Computed values

LaY2P3 (P63/mmc, hexagonal) was studied in r2SCAN+rVV10, where its net magnetization equals 0.00 μB/atom.